Calculated properties

compound, symmetry, case, functional, remark, result
stannite-type Cu2HgGeS4, -, Cu_Hg defect, r2SCAN with HSE06 band edges, -, (-/0) acceptor level above the valence band 0.06 eV; (-/0) acceptor level below the conduction band 1.02 eV
wurtzite AlN, P63mc, O on N's site next to interstitial N, HSE, O_N–N_i(+3) is lower with its parts further apart; the host may rearrange around O_N–N_i(+3); O_N–N_i(+2) is lower with its parts further apart; the host may rearrange around O_N–N_i(+2), (2+/3+) triple donor level above the valence band 0.13 eV; (2+/3+) triple donor level below the conduction band 5.47 eV
triclinic Y2MoO3(SeO3)3, "P-1, No. 2", Mo_i defect, r2SCAN with HSE06 band edges, -, (0/+) donor level above the valence band 3.40 eV; (0/+) donor level below the conduction band 0.78 eV; (-/0) acceptor level above the valence band 3.52 eV; (-/0) acceptor level below the conduction band 0.67 eV
orthorhombic BeGeN2, "Pna2_1, No. 33", Cr_Ge defect, r2SCAN with HSE06 band edges, -, (+/2+) double donor level above the valence band 0.56 eV; (+/2+) double donor level below the conduction band 4.46 eV; (0/+) donor level above the valence band 1.22 eV; (0/+) donor level below the conduction band 3.81 eV; (-/0) acceptor level above the valence band 3.43 eV; (-/0) acceptor level below the conduction band 1.60 eV
monoclinic Sr2BiScO6, "P2_1/c, No. 14", "N_O defect, on the 4e position, fractional coordinates 0.33, 0.21, 0.04", r2SCAN with HSE06 band edges, -, (2+/3+) triple donor level above the valence band 1.11 eV; (2+/3+) triple donor level below the conduction band 2.60 eV; (-/0) acceptor level above the valence band 2.26 eV; (-/0) acceptor level below the conduction band 1.45 eV
Hg2GeO4, Fddd, O vacancy, HSE, further charges may be stable, (0/2+) transition level above the valence band 1.67 eV; (0/2+) transition level below the conduction band 0.62 eV
CuAu-type InGaAs2, -, "H_i–Si_In, chemically ordered alloy", HSE, -, (0/2+) transition level above the valence band 0.32 eV; (0/2+) transition level below the conduction band 0.31 eV
a-ZrO2, -, "Na_Zr defect, mean across sites", r²SCAN, the same calculation in HSE06 failed its lab check; a learned potential made the glass, (2-/-) double acceptor level above the valence band 1.37 eV; (3-/2-) triple acceptor level above the valence band 0.94 eV; (3-/-) transition level above the valence band 1.16 eV
CdTe (cadmium telluride), -, H_i defect, r2SCAN+rVV10 with HSE06 band edges, -, (-/+) transition level above the valence band 1.15 eV; (-/+) transition level below the conduction band 0.42 eV
monoclinic MgZn7O8, "Cm, No. 8", H_i defect, DD-RSH-CAM, -, (0/+) donor level above the valence band 4.33 eV; (0/+) donor level below the conduction band 0.04 eV
orthorhombic MgSiAsP, "I2_12_12_1, No. 24", Nb_Si defect, HSE, -, (0/+) donor level above the valence band 0.76 eV; (0/+) donor level below the conduction band 1.13 eV; (-/0) acceptor level above the valence band 1.72 eV; (-/0) acceptor level below the conduction band 0.17 eV
orthorhombic CaB4O7 (calcium tetraborate), "Pmn2_1, No. 31", "Cl_O defect, Wyckoff site 2a, x = 0, y = 0.78, z = 0.6", HSE, further charges may be stable, (-/+) transition level above the valence band 5.63 eV; (-/+) transition level below the conduction band 2.95 eV